First-principles data

Compound & Space group & Case & Theory & Remark & Result \\
\hline
BaSrMgTeO6 & F-43m, #216 & - & r2SCAN & - & energy separation between the two highest valence bands 0.00 eV \\
Ga4AlSb5 & R3m, #160 & T = 300 K & r2SCAN+rVV10 & - & phononic part of the thermal conductivity 31 W/m·K; isotopically pure lattice thermal conductivity 32 W/m·K; lattice thermal conductivity at a grain size of 100 nm 9.0 W/m·K; phonon thermal diffusivity Dph 23 mm²/s; volumetric heat capacity at constant volume 1.37 MJ/(m³ K); heat-capacity-weighted phonon–phonon linewidth in per cent of frequency 0.45 \\
Dy2Mn3Cu9P7 & P-6 & - & r2SCAN & - & ρλ along the worst axis 406 ×10⁻¹⁶ Ω m² \\
BaSrMgAsP & Cmc21 & - & r2SCAN+rVV10 & - & C11 94.4 GPa; C12 30.5 GPa; C13 26.1 GPa; C22 76.9 GPa; C23 29.6 GPa; C33 58.7 GPa \\
Au4AgSn & Cmmm, #65 & - & SG4 & - & average DOS within approximately ±0.2 eV of the Fermi level 0.291 states/eV per atom \\
Eu5In2Sb6 & Pbam, #55 & - & r2SCAN+rVV10 & - & ε″ (interband, 0.5 eV) 17; ε″ (interband, 0.75 eV) 8.6; ε″ (interband, 1 eV) 8.0; ε″ (interband, 1.25 eV) 7.5; ε″ (interband, 1.5 eV) 6.9; ε″ (interband, 2 eV) 8.7 \\
zinc-blende CdS & F-43m & interstitial Ta, in the growth that favours it most & r2SCAN with HSE06 band edges & further charges may be stable & formation energy at the VBM for charge state +3 -0.02 eV; formation energy at the VBM for charge state +2 1.19 eV; formation energy at the VBM for charge state +1 3.01 eV \\
BaNi3(CO3)4 & R32 & - & r2SCAN+U & - & C11 214 GPa; C12 115 GPa; C13 81.5 GPa; C33 122 GPa; C44 37.9 GPa; C14 17.6 GPa \\